When BP3N6 [P21/c] is calculated with r²SCAN, the dimensionless Fröhlich hole–phonon coupling constant is 2.44 and the effective LO phonon energy ħω_LO is 124 meV.